{"formula": "Sr2CoN2", "sg": "No. 139", "xc": "DFT-r2SCAN", "rms atomic displacement of strontium per Cartesian direction at 0 K [Å]": 0.040, "rms atomic displacement of cobalt per Cartesian direction at 0 K [Å]": 0.045, "rms atomic displacement of nitrogen per Cartesian direction at 0 K [Å]": 0.063}
{"formula": "ordered W0.75Mo0.25", "sg": "No. 225", "xc": "DFT-r2SCAN", "rms atomic displacement of tungsten per Cartesian direction at 0 K [Å]": 0.025, "rms atomic displacement of molybdenum per Cartesian direction at 0 K [Å]": 0.029}